Calculated properties

Crystal & Space group & Theory & Result \\
\hline
YSiF7 & P2_1, no. 4 & r²SCAN & C44 41.2 GPa; C55 40.7 GPa; C66 88.2 GPa; C15 11.6 GPa; C25 15.5 GPa; C35 -5.4 GPa \\
Zr5Al2Te2 & Cmce & r²SCAN & C44 54.4 GPa; C55 57.6 GPa; C66 25.7 GPa \\
CuFeAlO4 & P2_1, no. 4 & r²SCAN+U & C46 3.4 GPa \\
La8RuZn2 & C2/m, no. 12 & r²SCAN & C46 2.7 GPa \\
C10H16CdN6NiO2 & C2/c, no. 15 & r²SCAN+rVV10 & C11 27.8 GPa; C12 17.6 GPa; C13 20.3 GPa; C22 20.2 GPa; C23 14.1 GPa; C33 27.4 GPa \\
NbPt2Cu & Pmmn & r²SCAN & C11 377 GPa; C12 132 GPa; C13 191 GPa; C22 449 GPa; C23 158 GPa; C33 389 GPa \\
Sr3MoO6 & C2/m & r²SCAN & C44 60.3 GPa; C55 56.3 GPa; C66 9.4 GPa; C15 5.5 GPa; C25 -10.5 GPa; C35 -25.7 GPa \\
NaLiB4O7 & Fdd2, no. 43 & r²SCAN & C11 139 GPa; C12 32.6 GPa; C13 37.2 GPa; C22 144 GPa; C23 61.5 GPa; C33 76.7 GPa \\